We ran r2SCAN on ZrTi2Pd4Sb4 (I-42m) and found that its conventional cell volume (22 atoms) is 478.9 Å³ and its volume per atom is 21.77 Å³.

We ran PBE on K2TlAlBr6 (Fm-3m) and found that its cell volume V (Z = 4) is 1482 Å³.

When Cs2NaFeBr6 (Fm-3m) is calculated with PET-OMat-S (machine-learned potential) (remark: not the ground state), the unit cell volume is 1374 Å³ and the number of formula units Z is 4.

We ran PET-OMat-S (machine-learned potential) on HfZrSi2Se8 (I-4) and found that its unit-cell volume is 539.1 Å³ and its number of formula units Z is 2.

We ran PBE on Ge7Sn (P3m1) and found that its volume of the unit cell is 203.2 Å³ and its number of formula units Z is 1.

We ran r2SCAN on AgCu6O8 (Pmn2_1) and found that its volume of the unit cell is 352.8 Å³ and its number of formula units Z is 2.

We ran MACE-MPA-0+D3(BJ) (machine-learned potential) on LaY3O4I4 (I4mm) and found that its volume of the unit cell is 581.4 Å³, its number of formula units Z is 2 and its volume per atom is 24.23 Å³.

We ran HSE06 on TiRuRhB (F-43m) and found that its unit cell volume (16 atoms) is 190.5 Å³ and its volume per atom is 11.91 Å³.

When SnGeS3Se (C2/m) is calculated with PET-OMAD-S (machine-learned potential), the cell volume is 518.4 Å³ and the number of formula units Z is 4.

We ran BEEF-vdW on Pd3Al (I4/mcm) and found that its cell volume V (Z = 4) is 244.1 Å³.

When LiYAg2P2 (P-3m1) is calculated with PBEsol, the unit cell volume (Z = 1) is 101.4 Å³.

We ran r2SCAN on Zn2GaAlTe4 (Ama2) and found that its unit cell volume is 970.9 Å³ and its number of formula units Z is 4.